Calculated properties

[r²SCAN+rVV10] HfScC2N5 (space group P-1): volume of the conventional unit cell (18 atoms) = 185.4 Å³, volume per atom = 10.30 Å³
[r2SCAN] Ga2B3P5 (space group Cm): volume of the conventional unit cell (20 atoms) = 293.8 Å³, volume per atom = 14.69 Å³
[HSE06] ZnMn4O5 (space group I-4): volume of the conventional unit cell = 258.2 Å³, number of atoms in the cell = 20
[PET-OMAD-S (machine-learned potential)] MoAlZrN3 (space group I4mm): volume of the conventional unit cell (Z = 2) = 120.9 Å³